{"compound": "Cs3GdP2S8", "space_group": "P2_1, no. 4", "method": "r²SCAN+rVV10", "fully spin-polarised energy range at the top of the valence band [eV]": 0.03, "onset of opposite-spin states above the bottom of the conduction band [eV]": 0.21}
{"compound": "C10H14F6N2O4V2", "space_group": "P-1", "method": "r²SCAN+rVV10", "fully spin-polarised energy range at the top of the valence band [eV]": 2.72, "onset of opposite-spin states above the bottom of the conduction band [eV]": 0.00}
{"compound": "C14H12CuN4O4", "space_group": "P2_1/c, no. 14", "method": "r²SCAN+rVV10", "fully spin-polarised energy range at the top of the valence band [eV]": 0.62, "onset of opposite-spin states above the bottom of the conduction band [eV]": 1.25}
{"compound": "Br5Fr2INb", "space_group": "I4mm, no. 107", "method": "r²SCAN+rVV10", "fully spin-polarised energy range at the top of the valence band [eV]": 1.34, "onset of opposite-spin states above the bottom of the conduction band [eV]": 0.45}
{"compound": "Ca2MoO6Y", "space_group": "P2_1/c, no. 14", "method": "r²SCAN+U", "fully spin-polarised energy range at the top of the valence band [eV]": 1.85, "onset of opposite-spin states above the bottom of the conduction band [eV]": 0.55}
{"compound": "In2AlCrO6", "space_group": "R3", "method": "r²SCAN+U", "fully spin-polarised energy range at the top of the valence band [eV]": 0.99, "onset of opposite-spin states above the bottom of the conduction band [eV]": 0.06}
{"compound": "CeYAc2O6", "space_group": "P21/c", "method": "r²SCAN+U", "fully spin-polarised energy range at the top of the valence band [eV]": 3.12, "onset of opposite-spin states above the bottom of the conduction band [eV]": 0.03}
{"compound": "CsCeSnSe3", "space_group": "P21/m", "method": "r²SCAN+rVV10", "fully spin-polarised energy range at the top of the valence band [eV]": 0.85, "onset of opposite-spin states above the bottom of the conduction band [eV]": 0.03}
{"compound": "Cs2F12SrV3", "space_group": "C2/m, no. 12", "method": "r²SCAN+U", "fully spin-polarised energy range at the top of the valence band [eV]": 4.81, "onset of opposite-spin states above the bottom of the conduction band [eV]": 1.80}
{"compound": "Cs2AgNp3S8", "space_group": "P1", "method": "r²SCAN+rVV10", "fully spin-polarised energy range at the top of the valence band [eV]": 0.23, "onset of opposite-spin states above the bottom of the conduction band [eV]": 1.02}
{"compound": "Li3Cr2TiSe6", "space_group": "C2/m", "method": "r²SCAN", "fully spin-polarised energy range at the top of the valence band [eV]": 0.74, "onset of opposite-spin states above the bottom of the conduction band [eV]": 0.25}
{"compound": "O9Pu3Tl", "space_group": "P-1, no. 2", "method": "r²SCAN+U", "fully spin-polarised energy range at the top of the valence band [eV]": 0.66, "onset of opposite-spin states above the bottom of the conduction band [eV]": 0.76}
{"compound": "EuLi3MnN3", "space_group": "R-3, no. 148", "method": "r²SCAN", "fully spin-polarised energy range at the top of the valence band [eV]": 0.93, "onset of opposite-spin states above the bottom of the conduction band [eV]": 0.10}